Calculated properties

- amorphous ZrTaOx (Zr:Ta = 71:29): r2SCAN (remark: a learned potential made the glass) static dielectric constant 20.619
- amorphous In–Ge–Sb–Se (20 at.% In, 6 at.% Ge, 21 at.% Sb and 53 at.% Se): r2SCAN (remark: a learned potential made the glass) static dielectric constant 25.552
- amorphous SiLaBOx (Si:La:B = 61:30:9): r2SCAN (remark: a learned potential made the glass) static dielectric constant 9.332
- amorphous As–S (24 at.% As and 76 at.% S): r2SCAN (remark: a learned potential made the glass) static dielectric constant 6.672
- amorphous BCaSiAlOx (B:Ca:Si:Al = 57:18:16:9): r2SCAN (remark: a learned potential made the glass) static dielectric constant 6.196
- amorphous Al-Si-La-O-N (cation ratio Al:Si:La = 49:34:17, N/(N+O) = 0.08): r2SCAN (remark: a learned potential made the glass) static dielectric constant 10.161
- amorphous ZnGeSiOx (Zn:Ge:Si = 51:30:19): r2SCAN (remark: a learned potential made the glass) static dielectric constant 9.21
- amorphous Ge–As–Te (31 at.% Ge, 32 at.% As and 37 at.% Te): r2SCAN (remark: a learned potential made the glass) static dielectric constant 24.448